The (010) surface of Ca6O5F (C2/m) (10.1 Å film) was studied in AM05, where its workfunction equals 1.54 eV.
4H-SiC(000-1) covered by Y₅Ge₃ was studied in r2SCAN, where its interfacial energy equals 1.45 J/m^2.
a TiO₂(100) [P4₂/mnm]/AgYTe₂(100) heterostructure was studied in r2SCAN+rVV10 with HSE06 band edges, where its valence band offset ΔEv (positive if lower in the substrate) equals -2.86 eV and its conduction band offset ΔEc (positive if lower in the substrate) equals -0.92 eV.
Within HSE06, CuScS2 (P2/m) is found to have an optical dielectric constant of 7.60, a refractive index of 2.76, a birefringence of 0.079, an electronic zero-frequency reflectivity R(0) of 0.219 and an αel of 11.9 Å³ per formula unit.
Within HSE06, interstitial H next to interstitial H in MgO (Fm-3m) is found to have an Eb (positive = bound) for Hᵢ[1+] + Hᵢ[1+] → (Hᵢ–Hᵢ)[2+] of -0.34 eV, an Eb (positive = bound) for Hᵢ[1-] + Hᵢ[1+] → (Hᵢ–Hᵢ)[0] of 2.39 eV and an Eb (positive = bound) for Hᵢ[1-] + Hᵢ[1-] → (Hᵢ–Hᵢ)[2-] of -0.04 eV.
Within HSE06, Rb₂SeI₆ (Fm-3m) is found to have a calculated bandgap of 1.61 eV.
La₆BiAs₃Te₂ (C2/m) was studied in r2SCAN+rVV10, where its maximum ρλ over the transport axes equals 31.4 ×10⁻¹⁶ Ω m².
Within PBEsol+DMFT at 600 K with a fixed double counting, paramagnetic, Cr₃S₄ (I4₁/amd) (double counting: fixed, bands: pbesol, kelvin: 600) is found to have a paramagnetic DMFT band gap of 0.0 eV, a maximum single-axis long-lived local moment of the paramagnetic phase from DMFT of 3.88 Bohr magnetons and a largest instantaneous local magnetic moment along one axis from DMFT of 4.00 Bohr magnetons.